Calculated properties

formula & symmetry & theory & remark & relative energy vs. the R3m polymorph [meV/atom] \\
\hline
CO$_3$Sr & C2/m & revTPSS & doubtful: it includes the strain energy of another functional's geometry & 5.71 \\